Formula	Case	Method	Remark	Result
R-3m PtCoO2(0001) on Fd-3m MgIn2S4(100)	-	r²SCAN+rVV10 with HSE06 band edges	this method failed a lab check: a barrier's change between two metals on one substrate	electron barrier 1.12 eV; hole barrier 1.61 eV
Re (10-10)/NbBO₄ (110)	-	r²SCAN+rVV10 with HSE06 band edges	this method failed a lab check: a barrier's change between two metals on one substrate	electron barrier 0.463 eV; hole barrier 3.84 eV
In (110)/YTaO₄ (11-1)	-	r²SCAN+rVV10 with HSE06 band edges	this method failed a lab check: a barrier's change between two metals on one substrate	electron barrier 1.03 eV; hole barrier 4.61 eV
Re₂P/SiGe (110) interface	-	r²SCAN with HSE06 band edges	this method failed its lab check	electron barrier 0.55 eV; hole barrier 0.48 eV
NiSi (001)/CaWO₄ (001)	-	r²SCAN+rVV10 with HSE06 band edges	this method failed a lab check: a barrier's change between two metals on one substrate	electron barrier 0.856 eV; hole barrier 4.72 eV
Pbam Ti9Se2(100) on Cmc21 Cs2S3(110)	-	r²SCAN+rVV10 with HSE06 band edges	this method failed a lab check: a barrier's change between two metals on one substrate	electron barrier 1.52 eV; hole barrier 0.90 eV
Mg/InAlAs₂ (110) interface	-	r²SCAN with HSE06 band edges	this method failed a lab check: a barrier's change between two contacts on one III–V crystal; this method failed a lab check: a barrier's change between two nitrides or other such compounds on Si or Ge	electron barrier 0.269 eV; hole barrier 1.09 eV
Zn(0001) on Ta2O5(111) (B-type pentoxide structure)	-	r²SCAN+rVV10 with HSE06 band edges	-	electron barrier 0.88 eV
hexagonal NbN (10-11)/NbBO₄ (100)	-	r²SCAN+rVV10 with HSE06 band edges	this method failed a lab check: a barrier's change between two metals on one substrate	electron barrier 0.523 eV; hole barrier 3.78 eV
Al(001)/Si(001) interface with Sb on the Si site	areal density 1.69 × 10¹⁴ cm⁻²	HSE06	a lone dopant may differ; an idealized interface; the same calculation in r2SCAN failed its lab check	electron barrier 0.68 eV; hole barrier 0.47 eV
R-3m Bi(0001) on Fm-3m MnSe(100)	-	r²SCAN+rVV10 with HSE06 band edges	this method failed a lab check: a barrier's change between two metals on one substrate	electron barrier 1.28 eV; hole barrier 0.92 eV
R-3m PtCoO2(0001) on Pnma MgB4(100)	-	r²SCAN+rVV10 with HSE06 band edges	this method failed a lab check: a barrier's change between two metals on one substrate	electron barrier 1.08 eV; hole barrier -0.407 eV
NiB/GaN (10-10) interface	-	r²SCAN with HSE06 band edges	this method failed its lab check	electron barrier 0.85 eV; hole barrier 2.30 eV
δ-NbN (100)/MnS (100)	-	r²SCAN+rVV10 with HSE06 band edges	this method failed a lab check: a barrier's change between two metals on one substrate	electron barrier 1.20 eV; hole barrier 1.62 eV
LaRh₂ (111)/cubic HfO₂ (111)	-	r²SCAN+rVV10 with HSE06 band edges	this method failed a lab check: a barrier's change between two metals on one substrate	electron barrier 1.44 eV; hole barrier 3.99 eV
4H-SiC channel with an amorphous Be₂Y₂O₅ dielectric	-	r²SCAN with hybrid band edges	a learned potential made the glass; this method failed a lab check: barrier for electrons	electron barrier 0.983 eV
NiAs2 on ZnO(000-1)	-	r²SCAN with HSE06 band edges	this method failed its lab check	electron barrier 0.27 eV; hole barrier 2.23 eV
Be (0001)/Sr₂ZnN₂ (001)	-	r²SCAN+rVV10 with HSE06 band edges	this method failed a lab check: a barrier's change between two metals on one substrate	electron barrier 1.28 eV; hole barrier 0.34 eV
V (111)/GeS (100)	-	r²SCAN+rVV10 with HSE06 band edges	this method failed a lab check: a barrier's change between two metals on one substrate	electron barrier 0.79 eV; hole barrier 0.90 eV
PtS₂ monolayer contacted by Ni (100)	-	r²SCAN+rVV10 with HSE06 band edges	the sheet didn't stay whole; this method failed a lab check: a barrier's change between two contacts, against spectra	electron barrier 1.21 eV; hole barrier 1.44 eV
WSi₂ (001)/SrS (100)	-	r²SCAN+rVV10 with HSE06 band edges	this method failed a lab check: a barrier's change between two metals on one substrate	electron barrier 1.01 eV; hole barrier 2.41 eV
EuSi₂/AlGaSb₂ (110) interface	-	r²SCAN with HSE06 band edges	this method failed a lab check: a barrier's change between two contacts on one III–V crystal; this method failed a lab check: a barrier's change between two nitrides or other such compounds on Si or Ge	electron barrier 0.501 eV; hole barrier 0.347 eV
Cr₃Ge/GaN (0001) interface	-	r²SCAN with HSE06 band edges	this method failed its lab check	electron barrier 0.59 eV; hole barrier 2.56 eV
ZrGe on Ge(001)	-	r²SCAN with HSE06 band edges	-	electron barrier 0.52 eV; hole barrier 0.13 eV
PdCoO₂ (0001)/TeO₃ (0001)	-	r²SCAN+rVV10 with HSE06 band edges	this method failed a lab check: a barrier's change between two metals on one substrate	electron barrier -0.0959 eV; hole barrier 3.24 eV
CdF₂ (110) (fluorite structure) with a Pt₃Sn (111) overlayer	-	r²SCAN+rVV10 with HSE06 band edges	-	electron barrier 1.24 eV
Ta₂O₅ (111) (B-type pentoxide structure) with an Ir (001) overlayer	-	r²SCAN+rVV10 with HSE06 band edges	-	electron barrier 1.53 eV
HoMg (110)/C-type Pr₂O₃ (110)	-	r²SCAN+rVV10 with HSE06 band edges	this method failed a lab check: a barrier's change between two metals on one substrate; 4f levels left out	electron barrier 0.752 eV; hole barrier 4.29 eV
WN (10-12)/ZnSe (100)	-	r²SCAN+rVV10 with HSE06 band edges	this method failed a lab check: a barrier's change between two metals on one substrate	electron barrier 1.35 eV; hole barrier 0.990 eV
Ni₂Ga₃/AlGaN₂ (000-1) interface	-	r²SCAN with HSE06 band edges	this method failed its lab check	electron barrier 1.84 eV; hole barrier 2.34 eV
CaWO₄ (001) (scheelite structure) with a Re (0001) overlayer	-	r²SCAN+rVV10 with HSE06 band edges	-	electron barrier 1.42 eV
TaV₂/AlN (0001) interface	-	r²SCAN with HSE06 band edges	this method failed its lab check	electron barrier 2.82 eV; hole barrier 2.78 eV